| Compound | Space group | Case | Functional | Remark | Result |
|---|---|---|---|---|---|
| A15 V$_{3}$Au | - | - | DFT-PBEsol | - | formation enthalpy -0.09 eV atom⁻¹ |
| orthorhombic WRhB | Cmcm | - | DFT (r2SCAN) | - | mean atoms-in-molecules (AIM) charge on W 1.08 e; mean atoms-in-molecules (AIM) charge on Rh -0.48 e; mean atoms-in-molecules (AIM) charge on B -0.60 e |
| triclinic LuMoO$_{4}$Br | P$\bar{1}$ | (0 1 0) face, OBr-terminated, with LuO beneath, from the bulk band edges | DFT (r2SCAN) | - | surface electron affinity 4.54 eV |
| KAgPaTe3 | Cmcm | - | r²SCAN+rVV10 | - | NN Ag–Te separation 2.78 angstrom; NN Pa–Te separation 3.11 angstrom; NN K–Te separation 3.52 angstrom |
| tetragonal Ta$_{2}$MnFe | P4/mmm | - | DFT (r2SCAN) | - | magnetisation μ$_{0M}$ 0.18 T; spin polarisation P(E$_{F}$) 61 % |
| hexagonal BaZnSiO$_{4}$ | P6$_{3}$ | hole transport | r²SCAN + spin-orbit coupling | The holes are so heavy that they may hop rather than move in bands, which the calculation assumes | S at carrier concentration 1e+18 cm⁻³ and T = 300 K 741 μV K⁻¹; S at carrier concentration 1e+19 cm⁻³ and T = 300 K 543 μV K⁻¹; S at carrier concentration 1e+20 cm⁻³ and T = 300 K 346 μV K⁻¹; S at carrier concentration 1e+21 cm⁻³ and T = 300 K 161 μV K⁻¹ |
| orthorhombic CsK$_{2}$BSe$_{3}$ | Pmmn | - | r²SCAN+rVV10 | - | energy separation between the two highest valence bands 0.09 eV |
| Sm4Mg7Ge6 | C2/m | - | DFT (r2SCAN) | - | elastic stiffness C44 51.5 GPa; elastic stiffness C55 43.2 GPa; elastic stiffness C66 55.1 GPa; elastic stiffness C15 11.1 GPa; elastic stiffness C25 -8.4 GPa; elastic stiffness C35 -1.1 GPa |
| orthorhombic V$_{2}$MoO$_{8}$ | Cmm2 | +1.5% uniaxial strain along [100] | GW (G₀W₀@r²SCAN) | - | calculated band-gap energy 1.96 eV |
| antifluorite Rb2O | Fm-3m | - | hybrid DFT (HSE06) | - | calculated smallest direct band-gap energy E$_{g}$,dir 3.27 eV |
| triclinic KNa$_{3}$Ta$_{4}$Si$_{8}$O$_{28}$ | P1 | (1 0 $\bar{1}$) face | DFT (r2SCAN) | perhaps lowered by a distortion | surface formation energy 1.23 J/m^2 |
| Ti$_{3}$GaC$_{2}$ MAX phase | - | - | PET-MAD-S 1.6 (machine-learned potential) | - | wavenumber of the lowest-lying optical phonon at the Brillouin zone centre (negative if imaginary) 78.73 cm-1 |
| cubic Ti$_{2}$VMn | Fm$\bar{3}$m | (1 1 1) face | DFT (r2SCAN) | - | surface formation energy 2.10 J/m^2 |
| monoclinic Ba$_{5}$Co$_{5}$O$_{13}$F | Cc | - | r²SCAN+U | - | formation enthalpy -2.10 eV atom⁻¹ |
| tetragonal ScRuIrSi$_{2}$ | I$\bar{4}$m2 | - | DFT (r2SCAN) | - | electric field gradient V$_{zz}$ at Sc -2.94 ×10²¹ V/m²; scandium electric field gradient (EFG) asymmetry parameter 0.00; Sc NQCC (absolute value) 15.6 MHz; highest ν$_{NQR}$(Sc) 3.35 MHz; ruthenium electric field gradient (EFG) asymmetry parameter 0.00 |
| trigonal Sc$_{3}$SeI$_{4}$Br$_{3}$ | P3m1 | - | r²SCAN+rVV10 | - | formation enthalpy -1.68 eV atom⁻¹ |